DFT results

Cs2PSe5 (P-1) | BSE on r²SCAN | linear dichroism of the P K edge 0.99 Mb | depth of the P K edge's first peak under the conduction band by the Bethe-Salpeter equation 0.8 eV